Computed values

crystal	symmetry	method	remark	result
Pt8Zn4SiGe3	Cm	DFT-r2SCAN	-	conventional cell volume 530.4 Å³; number of formula units Z 2
Mg3BeS4	R-3m	PET-MAD-S 1.6 (machine-learned potential)	-	conventional cell volume (hexagonal axes) 391.7 Å³; number of atoms in the cell 24
Mg4IrCuGe2	P-6m2	DFT (LDA)	-	conventional cell volume 134.2 Å³; number of formula units Z 1; volume per atom 16.78 Å³
Al5YN6	P4/mmm	DFT-r2SCAN	-	conventional cell volume 115.7 Å³; number of formula units Z 1; volume per atom 9.643 Å³
ordered Ga0.8Al0.2Sb	Cm	DFT-PBEsol	doubtful: it relaxed to a cell whose proportions differ from the given one's by over 8%	conventional cell volume 574.3 Å³; number of atoms in the cell 20
Fe2Pt3Mn	C2/m	DFT-r2SCAN	not the ground state	conventional cell volume (12 atoms) 171.2 Å³
Cu2ZnGaTe4	I-42m	r2SCAN+rVV10	-	conventional cell volume (16 atoms) 424.5 Å³
LaCuCoP2	I-4m2	DFT (LDA)	-	conventional cell volume 150.2 Å³; number of atoms in the cell 10